DFT results

Ga₁₃Fe₁₁O₃₂ [No. 2] by HSE06 → sizes of the largest moments within atomic spheres (Fe) 4.00 μB, sizes of the largest moments within atomic spheres (O) 0.12 μB
wurtzite-derived MoZn₃N₄ by r2SCAN → highest polar longitudinal frequency 849 cm-1